First-principles data

Task: estimate the DFT-r2SCAN result for LaS3Y [Pnma].
Answer: energy above the hull (EAH) 8 meV atom⁻¹, cohesive energy 5.85 eV atom⁻¹ and density ρ 4.58 g/cm^3

Task: estimate the DFT-HSE06 result for Ba5Mg [Cmmm].
Answer: calculated band gap 0.00 eV

Task: estimate the DFT-r2SCAN result for the Zr2Si/Si(110) metal-semiconductor junction, with Mo segregated at the interface.
Answer: interface energy E_int 0.63 J m⁻²

Task: estimate the DFT-r2SCAN result for Cu2Mo2O5 [P-1].
Answer: atomic volume 12.0 Å^3/atom

Task: estimate the DFT-r2SCAN result for Ga4Ir3NiSr2 [P-4m2].
Answer: unscreened plasma frequency 3.58 eV, rms band velocity at the Fermi level 4.89 ×10⁵ m/s, figure of merit ρ_0λ 19.5 ×10⁻¹⁶ Ω m², smallest principal plasma frequency 3.10 eV, max. plasma freq. 3.79 eV and ρλ along the most favorable axis 17.1 ×10⁻¹⁶ Ω m²

Q: What does DFT-r2SCAN give for Hg2O4Pb [C2/m]?
A: The modulus of elasticity in shear is 33 GPa and the modulus of elasticity is 88 GPa.

Q: What does DFT-r2SCAN give for GeSe4Zn2 [I-42m]?
A: The magnitude of e²qQ/h at the Ge site is 1.14 MHz, the position of the highest-frequency peak in the germanium NQR spectrum is 0.189 MHz, the EFG V_zz (Se) is 29.0 ×10²¹ V/m² and the asymmetry parameter of the electric field gradient at Se is 0.65.

Q: What does r²SCAN+SOC give for ScTaC2 [R-3m]?
A: The average DOS within approximately ±0.2 eV of the Fermi level is 0.127 states/eV per atom.

Q: What does r²SCAN+rVV10 give for F7In3Zr [P1]?
A: The rigid-layer exfoliation energy is 42.5 meV Å⁻², the interlayer spacing in the crystal is 5.02 Å and the nearest atom-pair distance across the interlayer gap is 2.58 Å.

Task: estimate the DFT-r2SCAN result for Ra2GdNbO6 [Fm-3m].
Answer: atomic volume 15.9 Å^3/atom

Q: What does PET-OMat-S+D3(BJ) (machine-learned potential) give for a nanosheet of H2S2Sr [P-3m1] (1 layer)?
A: The cleavage energy is 0.33 J m⁻².

Task: estimate the DFT-PBEsol result for GeLi4O4 [Cmcm].
Answer: mean electronic dielectric constant ε_∞ 2.995 and directionally averaged long-wavelength refractive index 1.731

Q: What does DFT-r2SCAN give for PtSc2Zr [Cmcm]?
A: The E_f is -0.68 eV atom⁻¹.

Task: estimate the DFT-r2SCAN result for a neutral In vacancy in In6IrO12 [R-3] (In-rich).
Answer: defect formation enthalpy ΔH_f 7.97 eV

Task: estimate the DFT-r2SCAN result for AlAsHf4 [I422].
Answer: interband part of Im ε(ω) at a photon energy of 0.5 eV 50, interband part of Im ε(ω) at a photon energy of 0.75 eV 32, interband part of Im ε(ω) at a photon energy of 1 eV 33, interband part of Im ε(ω) at a photon energy of 1.25 eV 23, interband part of Im ε(ω) at a photon energy of 1.5 eV 19 and interband part of Im ε(ω) at a photon energy of 2 eV 18

Task: estimate the DFT-r2SCAN result for O6SnSr4 [R-3c].
Answer: mean phonon frequency ⟨ω⟩ for Sr atoms 141 1/cm, mean phonon frequency ⟨ω⟩ for Sn atoms 213 1/cm and mean phonon frequency ⟨ω⟩ for O atoms 359 1/cm